Compound, Symmetry, Functional, Result
radium platinum iodide (RaPtI6), #148, r2SCAN+rVV10, cell volume (hexagonal axes) 899.5 Å³; number of atoms in the cell 24; volume per atom 37.48 Å³
Cd2Hg2SeTe3, #156, r2SCAN, cell volume 271.7 Å³; number of formula units Z 1
ε-TeI4, -, r2SCAN+D3(BJ), unit cell volume 3420 Å³; number of atoms in the cell 80
barium scandium silver oxide (Ba2ScAgO4), #123, r2SCAN+D3(BJ)-ATM, unit-cell volume (Z = 1) 141.6 Å³
wurtzite MgSe, #186, r2SCAN+rVV10, cell volume V 103.8 Å³; number of formula units Z 2; volume per atom 25.96 Å³
Fe-Tl compound FeTl12, #204, PBEsol, unit cell volume 704.4 Å³; number of atoms in the cell 26; volume per atom 27.09 Å³
zirconium gold boride (ZrAuB), #63, r2SCAN, unit-cell volume 173.0 Å³; number of formula units Z 4
barium calcium arsenide (BaCaAs), #139, r2SCAN+rVV10, cell volume V (Z = 4) 384.6 Å³
Ag-In compound Ag2In, #15, HISS, volume of the conventional unit cell (12 atoms) 229.4 Å³
In2AlPAs2, #156, PET-MAD-S 1.6 (machine-learned potential), conventional cell volume (Z = 1) 153.8 Å³
Zr-Nb compound ZrNb2, #139, r2SCAN, volume of the unit cell 118.4 Å³; number of formula units Z 2; volume per atom 19.73 Å³
B1 ScAs, -, PBEsol, unit cell volume 159.0 Å³; number of atoms in the cell 8
L12 Fe3Pd, #221, PBEsol, volume of the unit cell (4 atoms) 49.39 Å³
barium silicide (BaSi), #63, r2SCAN, unit-cell volume (8 atoms) 252.9 Å³
C, #166, r2SCAN+rVV10, cell volume (hexagonal axes) 106.9 Å³; number of atoms in the cell 12; volume per atom 8.909 Å³
hafnium titanium germanide (Hf2TiGe), #63, PBEsol, conventional cell volume (16 atoms) 288.3 Å³
Ni2BeSi, Imma, r2SCAN, volume of the unit cell 157.4 Å³; number of atoms in the cell 16; volume per atom 9.840 Å³
HfTi2Pd, P4mm, r2SCAN, volume of the conventional unit cell 69.64 Å³; number of atoms in the cell 4
indium tin selenide (In2SnSe), #38, MACE-MPA-0 (machine-learned potential), conventional cell volume 1114 Å³; number of atoms in the cell 32
lithium thallium indium telluride (Li2TlInTe4), #82, r2SCAN+rVV10, volume of the unit cell (Z = 2) 530.6 Å³; volume per atom 33.16 Å³
SnZnSSe, #156, rVV10, cell volume 214.1 Å³; number of atoms in the cell 8
terbium iridium germanide (TbIrGe), #62, r2SCAN, unit cell volume 224.9 Å³; number of atoms in the cell 12
AsTaO4, #65, PBEsol, unit-cell volume 144.6 Å³; number of formula units Z 2
SrZnB2O5, #5, r2SCANh, volume of the conventional unit cell 211.9 Å³; number of formula units Z 2